La₆NiSn₂ (P6̄2m, #189)
functional: r2SCAN
nearest-neighbour bond length d(La–Ni): 2.94 Å
nearest-neighbour bond length d(La–Sn): 3.39 Å

La₂Cu₄Ga₃Al (P4̄m2, #115)
functional: r2SCAN
nearest-neighbour bond length d(Cu–Ga): 2.47 Å
nearest-neighbour bond length d(Cu–Al): 2.51 Å
nearest-neighbour bond length d(La–Ga): 3.24 Å

La₃MgAl (Cmcm, #63)
functional: r2SCAN
nearest-neighbour bond length d(La–Al): 3.34 Å
nearest-neighbour bond length d(La–Mg): 3.35 Å

Tl3CaPu2Te6 (C2/m)
functional: r²SCAN+rVV10
nearest-neighbour bond length d(Pu–Te): 3.09 Å
nearest-neighbour bond length d(Ca–Te): 3.18 Å
nearest-neighbour bond length d(Tl–Te): 3.40 Å

BiSbTe₂S (R3m, #160)
functional: r²SCAN+rVV10
nearest-neighbour bond length d(Sb–S): 2.94 Å
nearest-neighbour bond length d(Sb–Te): 2.97 Å
nearest-neighbour bond length d(Bi–S): 2.99 Å
nearest-neighbour bond length d(Bi–Te): 3.02 Å

TaHS (P3̄m1, #164)
functional: r²SCAN+rVV10
distance between nearest hydrogen atoms: 1.82 Å
nearest-neighbour bond length d(Ta–H): 1.91 Å
nearest-neighbour bond length d(Ta–S): 2.46 Å

CsNpNbO6 (Imma)
functional: r²SCAN+U
nearest-neighbour bond length d(Nb–O): 1.95 Å
nearest-neighbour bond length d(Np–O): 2.04 Å
nearest-neighbour bond length d(Cs–O): 3.32 Å

AgInGeO₄ (I4̄, #82)
functional: r2SCAN
nearest-neighbour bond length d(Ge–O): 1.75 Å
nearest-neighbour bond length d(In–O): 2.05 Å
nearest-neighbour bond length d(Ag–O): 2.38 Å

Cr₅Se₈ (P3̄m1, #164)
functional: r2SCAN
nearest-neighbour bond length d(Cr–Se): 2.49 Å

Sn3IrS8 (C2/m)
functional: r²SCAN+rVV10
nearest-neighbour bond length d(Ir–S): 2.37 Å
nearest-neighbour bond length d(Sn–S): 2.56 Å

Hf6CuBi2 (P-62m)
functional: r2SCAN
nearest-neighbour bond length d(Hf–Cu): 2.62 Å
nearest-neighbour bond length d(Hf–Bi): 3.02 Å

CuAl5Se8 (P-42m)
functional: r2SCAN
nearest-neighbour bond length d(Al–Se): 2.37 Å
nearest-neighbour bond length d(Cu–Se): 2.43 Å